DFT results

r2SCAN with HSE06 band edges gives S vacancy in BaBiBS4 (space group C2/m) (site 4i at 0.34 0 0.95) a zero phonon line (hole capture at charge -2) of 1.53 eV, a relaxation energy (hole capture at charge -2) of 0.53 eV, a mean phonon energy (hole capture at charge -2) of 21 meV, a lower bound on the Huang Rhys factor (hole capture at charge -2) of 24.9, a classical barrier to nonradiative capture (hole capture at charge -2) of 0.48 eV and an emission peak if radiative (hole capture at charge -2) of 1.01 eV.
HSE06 predicts that yttrium chromium fluoride (YCrF₅) (space group P2₁/c) has a calculated band gap of 4.37 eV.